Li5Fe3O8 (space group Cmm2) / r2SCAN+U (remark: the magnetic order is undecided) / site magnetic moment (max.): 3.71 μB / magnetization: 0.00 T / magnetic energy difference ΔE = E_other − E_FM (lowest-energy other order): -178 meV per magnetic atom